Computed values

crystal, space group, functional, result, experiment
Hf4CNCl4, "P2/m, monoclinic", "r2SCAN+rVV10, for the best-conducting or the mean polarisation", lowest plasmon energy (best-conducting or mean polarization) 22.19 eV, -
211 MAX phase Nb2AlC, -, GGA-PBEsol, lattice parameter a 3.090 Å; unit cell dimension c 13.85 Å; density 6.520 g cm⁻³; nearest-neighbor distance averaged over all atoms 2.340 Å; shortest Nb–neighbor distance in the first coordination shell 2.169 Å; maximum first-shell bond length around niobium 2.169 Å, "a = 3.1, c = 13.8 Å (MAX phase), density 6.34 g/cm³ (polycrystal)"